* (110) MgHgZn2S4 surface (I-42m), MgHgS2 termination above Zn2S2 and, on the other side, Zn2S2 termination above MgHgS2: r²SCAN average surface formation energy 0.49 J/m², occupied surface-state level above the bulk VBM 0.15 eV, mean tensile surface stress averaged over in-plane directions 0.2 N/m
* Mg5CdO6 (C2/m), for T = 300 K: r²SCAN phonon frequency at which cumulative κ_lat reaches 50% of the total 82 cm⁻¹, phonon frequency at which cumulative κ_lat reaches 90% of the total 304 cm⁻¹
* Cs2UBr6 (Fm-3m): r²SCAN+U shortest U–Br distance 2.79 angstrom, shortest Cs–Br distance 3.97 angstrom
* CrFe2ZnN (P4/mmm): RPA@PBEsol (remark: doubtful: it includes the strain energy of another functional's geometry) formation energy per atom -0.06 eV/atom
* SbB2O4F (P32): r²SCAN root-mean-square displacement of fluorine along the c axis at 298 K 0.106 angstrom, root mean square atomic displacement (F, ⊥ c, 298 K) 0.128 angstrom
* BaAgRu2O8 (C2/m): r²SCAN saturation magnetisation μ_0M_s 0.17 T, spin polarization of the density of states at the Fermi level 100 %
* Cs3Bi2F9 (P321): r²SCAN conduction-band effective mass 3.90 m0
* Mo2RhNi (Pmmn): rSCAN (remark: doubtful: it includes the strain energy of another functional's geometry) formation energy per atom -0.09 eV/atom